Simulation summary

At the r²SCAN+rVV10 level, C24H12F8I2N6O2 in P-1, No. 2 shows a 2p orbital population per N atom (occupied states) of 3.3, a centre of gravity of the occupied N 2p states with respect to the top of the valence band of -4.28 eV, a 5p orbital population per I atom (occupied states) of 4.8, a centre of gravity of the occupied I 5p states with respect to the top of the valence band of -1.52 eV, a 2p orbital population per F atom (occupied states) of 5.2 and a centre of gravity of the occupied F 2p states with respect to the top of the valence band of -6.36 eV.
At the r2SCAN meta-GGA level, Sn3Ti5B in P63/mcm, No. 193 shows an ε″ (interband, 0.5 eV) of 45, an ε″ (interband, 0.75 eV) of 28, an ε″ (interband, 1 eV) of 29, an ε″ (interband, 1.25 eV) of 22, an ε″ (interband, 1.5 eV) of 22 and an ε″ (interband, 2 eV) of 20.